{"compound": "GaAlBSb3", "space_group": "Imm2", "method": "PBEsol", "Debye characteristic temperature from elastic data [K]": 296.4}
{"compound": "PtSiBi", "space_group": "C2/m", "method": "r2SCAN", "Pt-5d N(E_F) per eV per Pt atom": 0.14, "Si-3p N(E_F) per eV per Si atom": 0.23, "Bi-6s N(E_F) per eV per Bi atom": 0.033, "Bi-6p N(E_F) per eV per Bi atom": 0.40}
{"compound": "orthorhombic Hf4Zr4In3", "space_group": "Immm, orthorhombic", "method": "r2SCAN", "average Bader volume of Hf [Å3]": 21.7, "average Bader volume of Zr [Å3]": 19.7, "average Bader volume of In [Å3]": 26.8}
{"compound": "tetragonal Sr3Ti2O7(001)/cubic Si(100) stack", "method": "r2SCAN+rVV10 with HSE06 band edges", "valence-band edge of Sr3Ti2O7 above that of Si [eV]": -3.03, "conduction-band edge of Sr3Ti2O7 above that of Si [eV]": -0.692}
{"compound": "orthorhombic La2Zn3Si6", "space_group": "Cmcm, orthorhombic", "method": "r2SCAN", "ρλ along the worst axis [×10⁻¹⁶ Ω m²]": 70.9}
{"compound": "orthorhombic Mg2MnGaN4", "space_group": "Pmn2_1, orthorhombic", "method": "r2SCAN", "energy above the hull (EAH) [meV/atom]": 135, "atomisation energy per atom [eV/atom]": 4.23, "ρ [g/cc]": 4.08}
{"compound": "monoclinic C13H14ClNO2S2", "space_group": "P2_1, monoclinic", "method": "r2SCAN+rVV10", "2p orbital population per C atom (occupied states)": 2.7, "DOS-weighted average of E − E_VBM over occupied C 2p states [eV]": -4.94, "1s orbital population per H atom (occupied states)": 0.7, "DOS-weighted average of E − E_VBM over occupied H 1s states [eV]": -5.41, "2p orbital population per O atom (occupied states)": 4.7, "DOS-weighted average of E − E_VBM over occupied O 2p states [eV]": -3.76}
{"compound": "orthorhombic CsNaPdAs2", "space_group": "Cmcm, orthorhombic", "method": "r2SCAN+rVV10", "absolute value of eQV_zz/h at the sodium nucleus [MHz]": 1.21, "highest Na NQR frequency [MHz]": 0.696, "electric field gradient V_zz at As [×10²¹ V/m²]": 14.0, "As quadrupolar asymmetry parameter η_Q": 0.23, "absolute value of eQV_zz/h at the arsenic nucleus [MHz]": 105, "highest As NQR frequency [MHz]": 53.0}
{"compound": "rhombohedral CaSn2Bi2", "space_group": "R-3m, rhombohedral", "method": "r2SCAN+rVV10", "5s orbital population per Sn atom (occupied states)": 1.7, "centre of gravity of the occupied Sn 5s states with respect to the Fermi energy [eV]": -7.11, "5p orbital population per Sn atom (occupied states)": 2.3, "6s orbital population per Bi atom (occupied states)": 1.8, "centre of gravity of the occupied Bi 6s states with respect to the Fermi energy [eV]": -11.49, "6p orbital population per Bi atom (occupied states)": 3.9}
{"compound": "β-TeO3", "method": "r2SCAN", "electric field gradient V_zz at Te [×10²¹ V/m²]": -2.39, "Te quadrupolar asymmetry parameter η_Q": 0.00, "electric field gradient V_zz at O [×10²¹ V/m²]": 16.5, "O quadrupolar asymmetry parameter η_Q": 0.52, "absolute value of eQV_zz/h at the oxygen nucleus [MHz]": 10.2, "highest O NQR frequency [MHz]": 2.93}
{"compound": "Na2Tl", "space_group": "C2221", "method": "r2SCAN", "plasmonic figure of merit −ε′/ε″ at 633 nm": 0.57, "opaque-surface solar absorptance α_sol [%]": 33, "T_vis of a 10 nm film [%]": 27, "width of the hyperbolic region [eV]": 0.00, "average imaginary part of the interband relative permittivity (800–2500 nm)": 47}
{"compound": "trigonal Co2AlGe2", "space_group": "P-3m1, trigonal", "method": "r2SCAN", "atomic volume [Å3/atom]": 13.2}